First-principles data

crystal, symmetry, theory, result
Ca2GeTe3, "Immm, #71", r2SCAN+rVV10, unit cell volume 364.0 Å³; number of formula units Z 2
NaGdRuH6, "F-43m, #216", SCAN+rVV10, volume of the unit cell (36 atoms) 341.2 Å³
NaLiBaZn, "P4mm, #99", r2SCAN, conventional cell volume (Z = 1) 126.0 Å³
Cu2BrI, "R3m, #160", PBE, cell volume V (hexagonal axes) 308.4 Å³; number of formula units Z 3
LiHg2O2, "C2/m, #12", r2SCAN, conventional cell volume 344.6 Å³; number of formula units Z 4
TiW3, Cmmm, SevenNet-0 (machine-learned potential), volume of the conventional unit cell 130.0 Å³; number of atoms in the cell 8
Au, Fm-3m, OFR2, unit cell volume (4 atoms) 68.76 Å³
nickel, "I4/mmm, #139", PBE, unit-cell volume 21.67 Å³; number of atoms in the cell 2